DFT results

Crystal & Method & Remark & Ideal work of separation [J/m²] & Adhesion work (no more than twice the surface energy of the metal) [J/m²] & Young–Dupré contact angle [degrees] \\
\hline
Rh(001) on HfO2(210) (polar orthorhombic hafnia structure) & r2SCAN+rVV10 & this method failed a lab check: a work of adhesion's change between two substrates & 1.78 & 1.78 & 115 \\